1. InMoZr₂ [P4/mmm]: r2SCAN, for its lowest face surface energy 1.47 J/m², work function 3.63 eV
2. FeHf₃N [Cmcm]: r2SCAN, for its lowest face surface energy 1.96 J/m², work function 3.91 eV
3. AlBeZr₃C₄ [R3m]: r2SCAN+rVV10, for its lowest face surface energy 1.99 J/m², work function 3.27 eV